Calculated properties

crystal, space group, theory, specific surface energy [J m⁻²]
Mn₂Co₃Al (01-12), P-3m1, r2SCAN, 2.3